Simulation summary

MACE-MPA-0 (machine-learned potential) predicts that TaMoPt2 [Pmmm] has a unit cell volume (4 atoms) of 63.50 Å³. r2SCAN gives Mo2Nb2Ti3Hf [R3m, no. 160] a volume of the conventional unit cell (hexagonal axes) of 415.4 Å³ and a number of formula units Z of 3. TPSS predicts that cubic strontium hafnate has a conventional cell volume of 70.25 Å³ and a number of atoms in the cell of 5. PBE predicts that vacancy-ordered double perovskite cesium tellurium bromide has a cell volume (Z = 4) of 1456 Å³. r2SCAN predicts that SnTl2O3 [Cmcm, no. 63] has a unit cell volume of 443.8 Å³ and a number of atoms in the cell of 24. LDA predicts that zinc molybdate [I41/a, no. 88] has a cell volume V of 251.3 Å³ and a number of atoms in the cell of 24. PBEsol predicts that MoSi2-type CuHf2 has a conventional cell volume of 108.4 Å³, a number of atoms in the cell of 6 and a volume per atom of 18.07 Å³. SOGGA gives GaHg2NaS4 [I-42m, no. 121] a unit-cell volume (16 atoms) of 381.1 Å³ and a volume per atom of 23.82 Å³.